{"formula": "PdPt2Se4", "sg": "Fd-3m, no. 227", "xc": "DFT (r2SCAN)", "colour CIELAB (L*)": 79, "colour CIELAB (a*)": -4, "colour CIELAB (b*)": 11, "colour CIELAB (C*)": 12}
{"formula": "junction between AlxGa1−xN (x = 0.5) and AlxGa1−xN (x = 0.875), coherently strained to (0001)-oriented AlN", "xc": "HSE06 + spin-orbit coupling", "electron barrier from the first layer into the second [eV]": 0.554, "computed first layer's gap [eV]": 4.37, "computed second layer's gap [eV]": 5.33}